First-principles data

r²SCAN run on AlGa2InSb4 [Ama2, No. 40] finished: cell volume (32 atoms) = 978.5 Å³